Simulation summary

r2SCAN+rVV10 run on Rb₂AgSrI₅ in #36 finished: electric field gradient V_zz at Ag = 6.55 ×10²¹ V/m², asymmetry parameter η of the Ag EFG tensor = 0.39, electric field gradient V_zz at Sr = -2.02 ×10²¹ V/m², asymmetry parameter η of the Sr EFG tensor = 0.69, modulus of the strontium nuclear quadrupole coupling e²Qq/h = 14.9 MHz, highest-frequency Sr NQR line = 2.38 MHz
r²SCAN run on WMoNiP₃ in #12 finished: electric field gradient V_zz at W = 16.7 ×10²¹ V/m², asymmetry parameter η of the W EFG tensor = 0.20, electric field gradient V_zz at Mo = 5.64 ×10²¹ V/m², asymmetry parameter η of the Mo EFG tensor = 0.93, modulus of the molybdenum nuclear quadrupole coupling e²Qq/h = 3.00 MHz, highest-frequency Mo NQR line = 0.803 MHz
r2SCAN+rVV10 run on PtSe₂Cl₂ in #12 finished: electric field gradient V_zz at Se = 30.0 ×10²¹ V/m², asymmetry parameter η of the Se EFG tensor = 0.45, electric field gradient V_zz at Cl = 27.7 ×10²¹ V/m², asymmetry parameter η of the Cl EFG tensor = 0.09, modulus of the chlorine nuclear quadrupole coupling e²Qq/h = 54.7 MHz, highest-frequency Cl NQR line = 27.4 MHz
r²SCAN run on K₂NbO₂F₃ in #62 finished: electric field gradient V_zz at Nb = -3.87 ×10²¹ V/m², asymmetry parameter η of the Nb EFG tensor = 0.24, modulus of the niobium nuclear quadrupole coupling e²Qq/h = 29.9 MHz, highest-frequency Nb NQR line = 4.96 MHz